| formula | symmetry | theory | result |
|---|---|---|---|
| 2H-zinc sulfide | - | RPBE+D3 | unit-cell volume 78.51 Å³; number of formula units Z 2; volume per atom 19.63 Å³ |
| rutile iron(II) fluoride | P4₂/mnm | vdW-DF2 | unit cell volume 77.70 Å³; number of formula units Z 2; volume per atom 12.95 Å³ |
| BaAg₂Te₂ | I4/mmm | revTPSS | cell volume V (10 atoms) 284.0 Å³ |
| fcc lithium | - | revPBE | unit cell volume 84.20 Å³; number of atoms in the cell 4; volume per atom 21.05 Å³ |
| GaB₂NP₂ | P3m1 | HSE | conventional cell volume 70.26 Å³; number of atoms in the cell 6; volume per atom 11.71 Å³ |
| ordered Hf₀.₅Ti₀.₅Mo | P2/m | GGA-PBEsol | cell volume 66.32 Å³; number of atoms in the cell 4 |
| TiH | Fm-3m | GGA-PBEsol | unit-cell volume (8 atoms) 71.12 Å³ |
| Pb₂TiTaO₆ | I4/m | MACE-MPA-0 (machine-learned potential) | volume of the unit cell (20 atoms) 264.4 Å³ |
| KAlTe2 | I4/mcm | r2SCAN+rVV10 | unit cell volume 509.1 Å³; number of formula units Z 4 |
| Ca₂NbN₃ | Cmce | r²SCAN | unit cell volume (Z = 8) 745.0 Å³; volume per atom 15.52 Å³ |
| divanadium nitride | I4₁/amd | MACE-MPA-0 (machine-learned potential) | unit cell volume 127.9 Å³; number of atoms in the cell 12 |
| FeB-type hafnium monosilicide | - | r2SCAN+rVV10 | volume of the conventional unit cell 134.5 Å³; number of atoms in the cell 8; volume per atom 16.81 Å³ |